Calculated properties

With r2SCAN, we obtain for PtCuZn4 (space group C2/m) an elastic constant (C44) of 71.2 GPa, an elastic constant (C55) of 37.0 GPa, an elastic constant (C66) of 72.5 GPa, an elastic constant (C15) of 6.6 GPa, an elastic constant (C25) of 0.0 GPa and an elastic constant (C35) of -7.3 GPa.
With r2SCAN+rVV10, we obtain for La₄AgTe₂Se (space group P2/m, no. 10) an elastic constant (C44) of 39.6 GPa, an elastic constant (C55) of 38.6 GPa, an elastic constant (C66) of 26.9 GPa, an elastic constant (C15) of -18.0 GPa and an elastic constant (C25) of 20.2 GPa.
Calculations on CaMnFeC₂ (space group I-4m2, no. 119) with r2SCAN yield an elastic constant (C11) of 237 GPa, an elastic constant (C12) of 46.7 GPa, an elastic constant (C13) of 87.4 GPa, an elastic constant (C33) of 163 GPa, an elastic constant (C44) of 27.3 GPa and an elastic constant (C66) of 148 GPa.
Calculations on Nb2GaSb3 (space group P-4m2) with r2SCAN yield an elastic constant (C11) of 214 GPa, an elastic constant (C12) of 77.9 GPa, an elastic constant (C13) of 60.5 GPa, an elastic constant (C33) of 276 GPa, an elastic constant (C44) of 75.9 GPa and an elastic constant (C66) of 106 GPa.
Calculations on Ag₂AuSn (space group I-4m2, no. 119) with r2SCAN yield an elastic constant (C11) of 117 GPa, an elastic constant (C12) of 67.4 GPa, an elastic constant (C13) of 94.2 GPa, an elastic constant (C33) of 119 GPa, an elastic constant (C44) of 36.2 GPa and an elastic constant (C66) of 10.9 GPa.
Calculations on Mg₂HfTiRh₄ (space group P4/mmm, no. 123) with r2SCAN yield an elastic constant (C11) of 284 GPa, an elastic constant (C12) of 121 GPa, an elastic constant (C13) of 118 GPa, an elastic constant (C33) of 291 GPa, an elastic constant (C44) of 81.4 GPa and an elastic constant (C66) of 89.1 GPa.
With r2SCAN, we obtain for Cu₂ZnSnS₄ (space group I-42m, no. 121) an elastic constant (C11) of 103 GPa, an elastic constant (C12) of 66.3 GPa, an elastic constant (C13) of 63.8 GPa, an elastic constant (C33) of 103 GPa, an elastic constant (C44) of 44.0 GPa and an elastic constant (C66) of 46.8 GPa.
Calculations on ScZrRhPd (space group F-43m, no. 216) with r2SCAN yield an elastic constant (C11) of 181 GPa, an elastic constant (C12) of 131 GPa and an elastic constant (C44) of 44.9 GPa.
With r2SCAN, we obtain for LaNi₂Rh₃ (space group P6/mmm, no. 191) an elastic constant (C11) of 263 GPa, an elastic constant (C12) of 136 GPa, an elastic constant (C13) of 120 GPa, an elastic constant (C33) of 310 GPa and an elastic constant (C44) of 77.7 GPa.
With r2SCAN, we obtain for K2C2 (space group I41/acd) an elastic constant (C11) of 31.8 GPa, an elastic constant (C12) of 16.0 GPa, an elastic constant (C13) of 13.5 GPa, an elastic constant (C33) of 36.4 GPa, an elastic constant (C44) of 7.0 GPa and an elastic constant (C66) of 10.9 GPa.
With r2SCAN, we obtain for HfZr₄Zn (space group P4/mmm, no. 123) an elastic constant (C11) of 135 GPa, an elastic constant (C12) of 48.2 GPa, an elastic constant (C13) of 93.7 GPa, an elastic constant (C33) of 113 GPa, an elastic constant (C44) of 60.5 GPa and an elastic constant (C66) of 30.8 GPa.
With r2SCAN, we obtain for Pr₈CoGa₃ (space group P6₃mc, no. 186) an elastic constant (C11) of 65.9 GPa, an elastic constant (C12) of 49.6 GPa, an elastic constant (C13) of 35.8 GPa, an elastic constant (C33) of 44.0 GPa and an elastic constant (C44) of 29.9 GPa.